Calculated properties

Formula	Space group	Method	Result
Na$_2$PbP$_2$O$_7$	P$\bar{1}$	DFT-r2SCAN	elastic constant (C24) 2.2 GPa; elastic constant (C25) -0.9 GPa; elastic constant (C26) -0.7 GPa; elastic constant (C34) 2.8 GPa; elastic constant (C35) -2.5 GPa; elastic constant (C36) 14.1 GPa
Li$_2$MnSiO$_4$	Pc	r2SCAN+U	rms displacement at 298 K (Li, a) 0.108 Å; rms displacement at 298 K (Li, b) 0.106 Å; rms displacement at 298 K (Li, c) 0.105 Å; rms displacement at 298 K (Mn, a) 0.093 Å; rms displacement at 298 K (Mn, b) 0.082 Å; rms displacement at 298 K (Mn, c) 0.091 Å
Pt$_3$Au$_2$	R$\bar{3}$m	DFT-r2SCAN	colour CIELAB (L*) 86; colour CIELAB (a*) 0.00; colour CIELAB (b*) 4; colour CIELAB (C*) 5
Si$_5$C$_3$	P$\bar{4}$m2	DFT-r2SCAN	reflectance at 589 nm 23.25 %; refractive index at 589 nm 2.547; extinction coefficient at 589 nm 0.832; refractive index at 193 nm 1.608; extinction coefficient at 193 nm 2.672